Calculated properties

compound & symmetry & method & ratio of the lowest phonon gap's upper edge to its lower by r2SCAN (1 if there is no gap) & highest phonon by r2SCAN [cm⁻¹] & lowest optical phonon at Γ (negative if imaginary) by r2SCAN [cm⁻¹] \\
\hline
cadmium tetraphosphide (CdP$_{4}$) & #14 & r²SCAN, harmonic & 1.25 & 486 & 33 \\